Calculated properties

## SnSi$_{2}$Ge$_{3}$ (P3m1, #156)
r²SCAN results
formation energy per atom: 0.09 eV per atom

## C6H9N7O3 (P-1)
r2SCAN+rVV10 shifted to the HSE06 gap results
optical absorption edge at 1 μm⁻¹ (direct transitions only): 3.50 eV
calculated absorption onset energy minus bandgap: 0.24 eV
optical absorption edge at 10 μm⁻¹ (direct transitions only): 3.56 eV
direct contribution to the absorption coefficient at 589 nm: 0.00 per μm
ideal solar cell efficiency for a 0.5 μm thick absorber with direct absorption only: 1.3 %

## ScAlN2 (P-4m2), at 8 GPa
PBEsol results
lowest optical phonon frequency at Γ (imaginary shown as negative): 266.0 cm⁻¹
average lattice thermal conductivity at 300 K: 85.61 W m-1 K-1
lattice thermal conductivity κ$_{⊥}$ (normal to c) at 300 K: 102.2 W m-1 K-1
lattice thermal conductivity in the c direction at 300 K: 52.40 W m-1 K-1
average lattice thermal conductivity of the isotopically pure crystal at 300 K: 85.68 W m-1 K-1

## PbGaTeO$_{6}$ (P-31c, #163)
r²SCAN results
ħω_p (intraband, unscreened): 2.71 eV
minimum unscreened plasma energy over polarizations: 2.43 eV
lowest plasmon energy ħω_pl: 1.32 eV
threshold photon energy ħω_ib for interband absorption: 1.64 eV
width of the transparency window above the plasmon: 0.32 eV
fraction of incident sunlight absorbed by an opaque specimen: 74 %

## BaAsF (C2/m, #12)
rev-vdW-DF2 results
mean density of states in a window of roughly ±0.2 eV centred on E$_{F}$: 0.111 states/eV per atom

## ErH2 on AlP(001)
r2SCAN with HSE06 band edges results
remark: this method failed its lab check; 4f levels left out
Schottky barrier Φ$_{n}$: 0.29 eV
Schottky barrier Φ$_{p}$: 1.96 eV

## Mo$_{2}$As$_{3}$P (Cm, #8)
r²SCAN results
reflectivity (450 nm): 49 %
reflectivity (550 nm): 46 %
reflectivity (633 nm): 46 %
reflectivity (650 nm): 47 %

## Pt$_{2}$Si(100) (I4/mmm)/SnF$_{4}$(001) (I4/mmm) stack
r2SCAN+rVV10 results
remark: this method failed a lab check: work of separation
work of interfacial separation: 0.32 J/m²